Compound	Space group	observed	Functional	Remark	Result
NiNbO4	C2/m	-	r²SCAN+U	-	density 4.90 g/cm³
Cu3Au5	P4/mmm	-	DFT (r2SCAN)	-	density 15.94 g/cm³; energy above competing phases 0 meV/atom; cohesive energy 3.65 eV/atom; states at Fermi level 0.28 per eV per atom
CdHf2NiO7	Cmcm	-	DFT (r2SCAN)	-	density 8.84 g/cm³; energy above competing phases 23 meV/atom; cohesive energy 6.03 eV/atom
Al3PtY4	Pmm2	-	DFT (r2SCAN)	-	density 5.43 g/cm³; energy above competing phases 33 meV/atom; states at Fermi level 0.60 per eV per atom
BMn2Pd2	Cmmm	-	DFT (r2SCAN)	-	density 7.95 g/cm³; cohesive energy 4.33 eV/atom; states at Fermi level 0.395 per eV per atom
indium monoiodide (InI)	Cmme	InI (orthorhombic, Cmcm): density = 5.39 g/cm³ (calculated from unit cell)	rVV10	-	density 5.183 g/cm³; mean distance to the nearest neighbour 3.106 Å; lattice constant a 6.057 Å; lattice constant b 6.494 Å; lattice constant c 7.875 Å; mean distance from the In site to its 6 nearest neighbours 3.153 Å
a-Hf24Lu8.3Zr2.4O65.3	-	-	r²SCAN+rVV10	a learned potential made the glass	density 9.01 g/cm³
MgS2SeTeZn3	Amm2	-	DFT (r2SCAN)	-	density 4.367 g/cm³; mean distance to the nearest neighbour 2.431 Å; lattice constant a 4.022 Å; lattice constant b 8.156 Å; lattice constant c 11.39 Å; mean distance from S to its 4 nearest neighbours 2.403 Å
Pd2USe4	I41/a	-	DFT (r2SCAN)	-	density 8.08 g/cm³; energy above competing phases 14 meV/atom; cohesive energy 4.27 eV/atom
Fe6GeV	R3m	-	DFT (r2SCAN)	-	density 7.86 g/cm³; energy above competing phases 31 meV/atom; cohesive energy 4.65 eV/atom; states at Fermi level 0.55 per eV per atom
InO6Sr2Ta	P21/c	-	r²SCAN+rVV10	-	density 7.08 g/cm³; energy above competing phases -43 meV/atom; cohesive energy 6.24 eV/atom
pyrope (Al2Mg3O12Si3)	-	density = 3.559 g/cm³ (garnet (pyrope))	DFT (r2SCAN)	-	density 3.57 g/cm³; energy above competing phases 17 meV/atom; cohesive energy 6.13 eV/atom
Fe2O19Ti8	P-1	-	r²SCAN+U	-	density 4.37 g/cm³; energy above competing phases 21 meV/atom
C18H5	P2/m	-	r²SCAN+rVV10	-	density 1.83 g/cm³; energy above competing phases 67 meV/atom; cohesive energy 6.54 eV/atom
Cu5VO6(AsO4)	P21/c	-	r²SCAN+U	-	density 5.11 g/cm³; energy above competing phases 12 meV/atom
AlGa2LaMg	I-4m2	-	DFT (r2SCAN)	-	density 5.118 g/cm³; mean distance to the nearest neighbour 2.738 Å; lattice constant a 4.356 Å; lattice constant c 11.27 Å; mean distance from the Mg site to its 4 nearest neighbours 2.684 Å